vdW-DF-cx predicts that GaSe in P-3m1 has a net magnetization of 0.00 Bohr magnetons per atom.
DFT (r2SCAN) predicts that HfCoCuIn in F-43m has a second-order elastic constant C11 of 202 GPa, a second-order elastic constant C12 of 106 GPa and a second-order elastic constant C44 of 95.1 GPa.